DFT results

crystal & symmetry & theory & spin moment per Mo atom [μB] \\
\hline
MoBr$_{3}$ & Pmmn & r2SCAN+D4 & 1.89 \\